Computed values

Ca₅(BO₃)₃F (Cm, No. 8), electrons in the conduction band by HSE06 with spin–orbit coupling -> Seebeck coefficient S at T = 600 K and doping concentration 1e+18 cm⁻³ -512 μV K⁻¹, Seebeck coefficient S at T = 600 K and doping concentration 1e+19 cm⁻³ -316 μV K⁻¹, Seebeck coefficient S at T = 600 K and doping concentration 1e+20 cm⁻³ -138 μV K⁻¹
Ca2MgTeO6 (P21/c), electrons by HSE06 with spin–orbit coupling -> Seebeck coefficient S at T = 600 K and doping concentration 1e+18 cm⁻³ -504 μV K⁻¹, Seebeck coefficient S at T = 600 K and doping concentration 1e+19 cm⁻³ -308 μV K⁻¹, Seebeck coefficient S at T = 600 K and doping concentration 1e+20 cm⁻³ -132 μV K⁻¹
Ba₃In₂P₄ (C2/c, No. 15), hole transport by r2SCAN with spin–orbit coupling -> Seebeck coefficient S at T = 600 K and doping concentration 1e+18 cm⁻³ 554 μV K⁻¹, Seebeck coefficient S at T = 600 K and doping concentration 1e+19 cm⁻³ 358 μV K⁻¹, Seebeck coefficient S at T = 600 K and doping concentration 1e+20 cm⁻³ 181 μV K⁻¹, Seebeck coefficient S at T = 600 K and doping concentration 1e+21 cm⁻³ 76 μV K⁻¹
BaCaSi (Pnma), holes by HSE06 with spin–orbit coupling -> Seebeck coefficient S at T = 600 K and doping concentration 1e+18 cm⁻³ 622 μV K⁻¹, Seebeck coefficient S at T = 600 K and doping concentration 1e+19 cm⁻³ 485 μV K⁻¹, Seebeck coefficient S at T = 600 K and doping concentration 1e+20 cm⁻³ 290 μV K⁻¹, Seebeck coefficient S at T = 600 K and doping concentration 1e+21 cm⁻³ 121 μV K⁻¹
Cs₂Pd₃Se₄ (Fmmm, No. 69), hole transport by HSE06 with spin–orbit coupling -> Seebeck coefficient S at T = 600 K and doping concentration 1e+18 cm⁻³ 697 μV K⁻¹, Seebeck coefficient S at T = 600 K and doping concentration 1e+19 cm⁻³ 498 μV K⁻¹, Seebeck coefficient S at T = 600 K and doping concentration 1e+20 cm⁻³ 301 μV K⁻¹, Seebeck coefficient S at T = 600 K and doping concentration 1e+21 cm⁻³ 112 μV K⁻¹
TaO₂ (I4₁/a, No. 88), electrons in the conduction band by r2SCAN with spin–orbit coupling (remark: The undoped crystal's own electrons and holes change the coefficient by 10 μV/K or more up to 10¹⁹ per cm³ at 600 K and up to 10²⁰ at 900 K, and the second set's often at heavier doping and lower temperature too. Those values hang on the gap, and on giving electrons and holes the same relaxation time. r2SCAN usually makes a gap too narrow. HSE06 gives these bands a gap of 1.07 eV) -> Seebeck coefficient S at T = 600 K and doping concentration 1e+18 cm⁻³ -307 μV K⁻¹, Seebeck coefficient S at T = 600 K and doping concentration 1e+19 cm⁻³ -351 μV K⁻¹, Seebeck coefficient S at T = 600 K and doping concentration 1e+20 cm⁻³ -231 μV K⁻¹, Seebeck coefficient S at T = 600 K and doping concentration 1e+21 cm⁻³ -96 μV K⁻¹
Zn4TeSe3 (R3m), electrons by HSE06 with spin–orbit coupling -> Seebeck coefficient S at T = 600 K and doping concentration 1e+18 cm⁻³ -331 μV K⁻¹, Seebeck coefficient S at T = 600 K and doping concentration 1e+19 cm⁻³ -152 μV K⁻¹, Seebeck coefficient S at T = 600 K and doping concentration 1e+20 cm⁻³ -46 μV K⁻¹
Ca₂LaTaN₄ (Pmn2₁, No. 31), electrons in the conduction band by HSE06 with spin–orbit coupling -> Seebeck coefficient S at T = 600 K and doping concentration 1e+18 cm⁻³ -602 μV K⁻¹, Seebeck coefficient S at T = 600 K and doping concentration 1e+19 cm⁻³ -405 μV K⁻¹, Seebeck coefficient S at T = 600 K and doping concentration 1e+20 cm⁻³ -214 μV K⁻¹, Seebeck coefficient S at T = 600 K and doping concentration 1e+21 cm⁻³ -82 μV K⁻¹
Ba3MgTa2O9 (P-3m1), holes by r2SCAN with spin–orbit coupling -> Seebeck coefficient S at T = 600 K and doping concentration 1e+18 cm⁻³ 809 μV K⁻¹, Seebeck coefficient S at T = 600 K and doping concentration 1e+19 cm⁻³ 611 μV K⁻¹, Seebeck coefficient S at T = 600 K and doping concentration 1e+20 cm⁻³ 412 μV K⁻¹, Seebeck coefficient S at T = 600 K and doping concentration 1e+21 cm⁻³ 215 μV K⁻¹
Ba₂Ge₅N₈ (Pmn2₁, No. 31), hole transport by r2SCAN with spin–orbit coupling -> Seebeck coefficient S at T = 600 K and doping concentration 1e+18 cm⁻³ 739 μV K⁻¹, Seebeck coefficient S at T = 600 K and doping concentration 1e+19 cm⁻³ 541 μV K⁻¹, Seebeck coefficient S at T = 600 K and doping concentration 1e+20 cm⁻³ 342 μV K⁻¹, Seebeck coefficient S at T = 600 K and doping concentration 1e+21 cm⁻³ 139 μV K⁻¹
BaI2 (P-62m), holes by HSE06 with spin–orbit coupling -> Seebeck coefficient S at T = 600 K and doping concentration 1e+18 cm⁻³ 682 μV K⁻¹, Seebeck coefficient S at T = 600 K and doping concentration 1e+19 cm⁻³ 484 μV K⁻¹, Seebeck coefficient S at T = 600 K and doping concentration 1e+20 cm⁻³ 288 μV K⁻¹, Seebeck coefficient S at T = 600 K and doping concentration 1e+21 cm⁻³ 102 μV K⁻¹
Mg₂C₃ (C2/m, No. 12), electrons in the conduction band by HSE06 with spin–orbit coupling -> Seebeck coefficient S at T = 600 K and doping concentration 1e+18 cm⁻³ -571 μV K⁻¹, Seebeck coefficient S at T = 600 K and doping concentration 1e+19 cm⁻³ -376 μV K⁻¹, Seebeck coefficient S at T = 600 K and doping concentration 1e+20 cm⁻³ -208 μV K⁻¹, Seebeck coefficient S at T = 600 K and doping concentration 1e+21 cm⁻³ -83 μV K⁻¹
κ-Ga₂O₃, hole transport by HSE06 with spin–orbit coupling (remark: The holes are so heavy that they may hop rather than move in bands, which the calculation assumes) -> Seebeck coefficient S at T = 600 K and doping concentration 1e+18 cm⁻³ 806 μV K⁻¹, Seebeck coefficient S at T = 600 K and doping concentration 1e+19 cm⁻³ 608 μV K⁻¹, Seebeck coefficient S at T = 600 K and doping concentration 1e+20 cm⁻³ 410 μV K⁻¹, Seebeck coefficient S at T = 600 K and doping concentration 1e+21 cm⁻³ 213 μV K⁻¹
PbV₂O₆ (C2/m, No. 12), hole transport by HSE06 with spin–orbit coupling -> Seebeck coefficient S at T = 600 K and doping concentration 1e+18 cm⁻³ 769 μV K⁻¹, Seebeck coefficient S at T = 600 K and doping concentration 1e+19 cm⁻³ 571 μV K⁻¹, Seebeck coefficient S at T = 600 K and doping concentration 1e+20 cm⁻³ 373 μV K⁻¹, Seebeck coefficient S at T = 600 K and doping concentration 1e+21 cm⁻³ 176 μV K⁻¹
Rb₂Si₄O₉ (P6₃/m, No. 176), hole transport by r2SCAN with spin–orbit coupling -> Seebeck coefficient S at T = 600 K and doping concentration 1e+18 cm⁻³ 772 μV K⁻¹, Seebeck coefficient S at T = 600 K and doping concentration 1e+19 cm⁻³ 574 μV K⁻¹, Seebeck coefficient S at T = 600 K and doping concentration 1e+20 cm⁻³ 376 μV K⁻¹, Seebeck coefficient S at T = 600 K and doping concentration 1e+21 cm⁻³ 181 μV K⁻¹
BiAlO₃ (R3m, No. 160), electrons in the conduction band by HSE06 with spin–orbit coupling -> Seebeck coefficient S at T = 600 K and doping concentration 1e+18 cm⁻³ -556 μV K⁻¹, Seebeck coefficient S at T = 600 K and doping concentration 1e+19 cm⁻³ -359 μV K⁻¹, Seebeck coefficient S at T = 600 K and doping concentration 1e+20 cm⁻³ -172 μV K⁻¹, Seebeck coefficient S at T = 600 K and doping concentration 1e+21 cm⁻³ -50 μV K⁻¹
CaHfGeO₅ (C2/c, No. 15), electrons in the conduction band by HSE06 with spin–orbit coupling -> Seebeck coefficient S at T = 600 K and doping concentration 1e+18 cm⁻³ -478 μV K⁻¹, Seebeck coefficient S at T = 600 K and doping concentration 1e+19 cm⁻³ -283 μV K⁻¹, Seebeck coefficient S at T = 600 K and doping concentration 1e+20 cm⁻³ -114 μV K⁻¹
AgScF4 (P21/c), holes by r2SCAN with spin–orbit coupling -> Seebeck coefficient S at T = 600 K and doping concentration 1e+18 cm⁻³ 763 μV K⁻¹, Seebeck coefficient S at T = 600 K and doping concentration 1e+19 cm⁻³ 565 μV K⁻¹, Seebeck coefficient S at T = 600 K and doping concentration 1e+20 cm⁻³ 368 μV K⁻¹, Seebeck coefficient S at T = 600 K and doping concentration 1e+21 cm⁻³ 179 μV K⁻¹
CaCu4As2 (R-3m), electrons by r2SCAN with spin–orbit coupling (remark: The undoped crystal's own electrons and holes change the coefficient by 10 μV/K or more up to 10²¹ per cm³ at 300 K, up to 10²¹ at 600 K and up to 10²¹ at 900 K, and the second set's often at heavier doping and lower temperature too. Those values hang on the overlap, and on giving electrons and holes the same relaxation time. r2SCAN can close a real gap. HSE06 gives these bands no gap) -> Seebeck coefficient S at T = 600 K and doping concentration 1e+18 cm⁻³ -18 μV K⁻¹, Seebeck coefficient S at T = 600 K and doping concentration 1e+19 cm⁻³ -18 μV K⁻¹, Seebeck coefficient S at T = 600 K and doping concentration 1e+20 cm⁻³ -18 μV K⁻¹, Seebeck coefficient S at T = 600 K and doping concentration 1e+21 cm⁻³ -13 μV K⁻¹
CaCd2As2 (P-3m1), holes by HSE06 with spin–orbit coupling -> Seebeck coefficient S at T = 600 K and doping concentration 1e+18 cm⁻³ 547 μV K⁻¹, Seebeck coefficient S at T = 600 K and doping concentration 1e+19 cm⁻³ 352 μV K⁻¹, Seebeck coefficient S at T = 600 K and doping concentration 1e+20 cm⁻³ 173 μV K⁻¹, Seebeck coefficient S at T = 600 K and doping concentration 1e+21 cm⁻³ 62 μV K⁻¹
CuCl (Pa3̄, No. 205), hole transport by r2SCAN with spin–orbit coupling (remark: The undoped crystal's own electrons and holes change the coefficient by 10 μV/K or more up to 10¹⁸ per cm³ at 600 K and up to 10¹⁹ at 900 K, and the second set's often at heavier doping and lower temperature too. Those values, of which some even have their sign reversed, hang on the gap, and on giving electrons and holes the same relaxation time. r2SCAN usually makes a gap too narrow. HSE06 gives these bands a gap of 2.13 eV) -> Seebeck coefficient S at T = 600 K and doping concentration 1e+18 cm⁻³ 756 μV K⁻¹, Seebeck coefficient S at T = 600 K and doping concentration 1e+19 cm⁻³ 603 μV K⁻¹, Seebeck coefficient S at T = 600 K and doping concentration 1e+20 cm⁻³ 407 μV K⁻¹, Seebeck coefficient S at T = 600 K and doping concentration 1e+21 cm⁻³ 218 μV K⁻¹
ZnInGaSe₄ (I4̄, No. 82), electrons in the conduction band by r2SCAN with spin–orbit coupling -> Seebeck coefficient S at T = 600 K and doping concentration 1e+18 cm⁻³ -348 μV K⁻¹, Seebeck coefficient S at T = 600 K and doping concentration 1e+19 cm⁻³ -166 μV K⁻¹, Seebeck coefficient S at T = 600 K and doping concentration 1e+20 cm⁻³ -53 μV K⁻¹
BaCa₄Se₅ (C2/m, No. 12), electrons in the conduction band by HSE06 with spin–orbit coupling -> Seebeck coefficient S at T = 600 K and doping concentration 1e+18 cm⁻³ -580 μV K⁻¹, Seebeck coefficient S at T = 600 K and doping concentration 1e+19 cm⁻³ -382 μV K⁻¹, Seebeck coefficient S at T = 600 K and doping concentration 1e+20 cm⁻³ -195 μV K⁻¹, Seebeck coefficient S at T = 600 K and doping concentration 1e+21 cm⁻³ -55 μV K⁻¹
Cd₄TeS₃ (R3m, No. 160), electrons in the conduction band by r2SCAN with spin–orbit coupling (remark: The undoped crystal's own electrons and holes change the coefficient by 10 μV/K or more up to 10¹⁸ per cm³ at 300 K, up to 10¹⁹ at 600 K and up to 10¹⁹ at 900 K, and the second set's often at heavier doping and lower temperature too. Those values hang on the gap, and on giving electrons and holes the same relaxation time. r2SCAN usually makes a gap too narrow. HSE06 gives these bands a gap of 0.37 eV) -> Seebeck coefficient S at T = 600 K and doping concentration 1e+18 cm⁻³ -52 μV K⁻¹, Seebeck coefficient S at T = 600 K and doping concentration 1e+19 cm⁻³ -103 μV K⁻¹, Seebeck coefficient S at T = 600 K and doping concentration 1e+20 cm⁻³ -53 μV K⁻¹
Mg2TeS (R3m), electrons by HSE06 with spin–orbit coupling -> Seebeck coefficient S at T = 600 K and doping concentration 1e+18 cm⁻³ -407 μV K⁻¹, Seebeck coefficient S at T = 600 K and doping concentration 1e+20 cm⁻³ -73 μV K⁻¹
α-SrTa₂O₆, electrons in the conduction band by HSE06 with spin–orbit coupling -> Seebeck coefficient S at T = 600 K and doping concentration 1e+18 cm⁻³ -640 μV K⁻¹, Seebeck coefficient S at T = 600 K and doping concentration 1e+19 cm⁻³ -442 μV K⁻¹, Seebeck coefficient S at T = 600 K and doping concentration 1e+20 cm⁻³ -250 μV K⁻¹, Seebeck coefficient S at T = 600 K and doping concentration 1e+21 cm⁻³ -101 μV K⁻¹
Zn2InPN4 (Pmn21), holes by r2SCAN with spin–orbit coupling -> Seebeck coefficient S at T = 600 K and doping concentration 1e+18 cm⁻³ 684 μV K⁻¹, Seebeck coefficient S at T = 600 K and doping concentration 1e+19 cm⁻³ 486 μV K⁻¹, Seebeck coefficient S at T = 600 K and doping concentration 1e+20 cm⁻³ 290 μV K⁻¹, Seebeck coefficient S at T = 600 K and doping concentration 1e+21 cm⁻³ 110 μV K⁻¹
ScNbS₄ (C2/m, No. 12), electrons in the conduction band by HSE06 with spin–orbit coupling -> Seebeck coefficient S at T = 600 K and doping concentration 1e+18 cm⁻³ -128 μV K⁻¹, Seebeck coefficient S at T = 600 K and doping concentration 1e+19 cm⁻³ -316 μV K⁻¹, Seebeck coefficient S at T = 600 K and doping concentration 1e+20 cm⁻³ -197 μV K⁻¹, Seebeck coefficient S at T = 600 K and doping concentration 1e+21 cm⁻³ -67 μV K⁻¹
Bi7Ta3O18 (P1), holes by r2SCAN with spin–orbit coupling (remark: The holes are so heavy that they may hop rather than move in bands, which the calculation assumes) -> Seebeck coefficient S at T = 600 K and doping concentration 1e+18 cm⁻³ 697 μV K⁻¹, Seebeck coefficient S at T = 600 K and doping concentration 1e+19 cm⁻³ 498 μV K⁻¹, Seebeck coefficient S at T = 600 K and doping concentration 1e+20 cm⁻³ 299 μV K⁻¹, Seebeck coefficient S at T = 600 K and doping concentration 1e+21 cm⁻³ 90 μV K⁻¹
Ag₂ZnSnTe₂S₂ (Fmm2, No. 42), electrons in the conduction band by HSE06 with spin–orbit coupling -> Seebeck coefficient S at T = 600 K and doping concentration 1e+18 cm⁻³ -133 μV K⁻¹, Seebeck coefficient S at T = 600 K and doping concentration 1e+19 cm⁻³ -160 μV K⁻¹, Seebeck coefficient S at T = 600 K and doping concentration 1e+20 cm⁻³ -93 μV K⁻¹
chalcopyrite CuInS₂ (I4̄2d, No. 122), hole transport by HSE06 with spin–orbit coupling -> Seebeck coefficient S at T = 600 K and doping concentration 1e+18 cm⁻³ 689 μV K⁻¹, Seebeck coefficient S at T = 600 K and doping concentration 1e+19 cm⁻³ 491 μV K⁻¹, Seebeck coefficient S at T = 600 K and doping concentration 1e+20 cm⁻³ 295 μV K⁻¹, Seebeck coefficient S at T = 600 K and doping concentration 1e+21 cm⁻³ 122 μV K⁻¹
massicot (PbO), hole transport by HSE06 with spin–orbit coupling -> Seebeck coefficient S at T = 600 K and doping concentration 1e+18 cm⁻³ 806 μV K⁻¹, Seebeck coefficient S at T = 600 K and doping concentration 1e+19 cm⁻³ 608 μV K⁻¹, Seebeck coefficient S at T = 600 K and doping concentration 1e+20 cm⁻³ 410 μV K⁻¹, Seebeck coefficient S at T = 600 K and doping concentration 1e+21 cm⁻³ 213 μV K⁻¹